Simulation summary

Task: estimate the r²SCAN result for MgNi5 (Cmmm).
Answer: bulk modulus 164 GPa